* HoPO4 in I41/amd, (110) surface, ending in 2 O over HoP: r²SCAN outer atoms move out from slab middle (O) 0.05 Å
* SrSe2F10 in C2/c, monoclinic, (111) face, F termination above half a layer of F, F (out of SeF2), half a layer of F, half a layer of F, SeF (out of SeF2), half a layer of F, Se and Sr: r2SCAN+rVV10 outer atoms move out from slab middle (F) -1.13 Å
* A15 Ta3Sb, (100) face, half a layer of Ta termination above Ta2Sb: r²SCAN outer atoms move out from slab middle (Ta) -0.18 Å
* Ca2ZrS4 in Pbam, orthorhombic, (010) face, S termination above Ca: r²SCAN outer atoms move out from slab middle (S) -0.10 Å
* low-temperature 4H-SrMnO3, (001) face, half a layer of SrO termination above O and Mn: r2SCAN+U outer atoms move out from slab middle (O) -0.30 Å, outer atoms move out from slab middle (Sr) -0.05 Å
* Sr2FeReO6 in I4/m, tetragonal, (100) face, half a layer of O termination above half a layer of O and Sr2FeReO2: r²SCAN outer atoms move out from slab middle (O) -0.24 Å
* Sr3BCNCl2 in Pnma, orthorhombic, (101) face, half a layer of Sr termination above C, half a layer of Sr and Cl: r²SCAN outer atoms move out from slab middle (Sr) -0.38 Å
* Heusler Ni2ZrGa in Fm-3m, (111) surface, ending in half a plane of Ga over Ni: r²SCAN outer atoms move out from slab middle (Ga) -0.24 Å